Simulation summary

* WOs3 in Pmmn: r2SCAN unit cell volume (Z = 2) 115.7 Å³
* Cr2Sn3Si in C2: r2SCAN (remark: not the ground state; doubtful: it relaxed to a cell whose proportions differ from the given one's by over 8%) volume of the unit cell (12 atoms) 251.1 Å³
* Y4MgS5 in I4/m: r2SCAN cell volume V 410.6 Å³, number of atoms in the cell 20
* Ag2ZnGeTe4 in I-42m: HSEsol unit cell volume (Z = 2) 473.9 Å³, volume per atom 29.62 Å³
* InGa3C3 in P-6m2: PBEsol (remark: doubtful) cell volume (Z = 1) 97.48 Å³, volume per atom 13.93 Å³
* ZnIn2SiO6 in P-6m2: MACE-MPA-0 (machine-learned potential) volume of the unit cell (10 atoms) 122.2 Å³, volume per atom 12.22 Å³
* C11H11NO5 in P-1: r2SCAN+rVV10 unit cell volume 498.4 Å³, number of atoms in the cell 56, volume per atom 8.900 Å³
* MgCdHg2Te4 in R3m: PBEsol volume of the unit cell (hexagonal axes) 821.3 Å³, number of formula units Z 3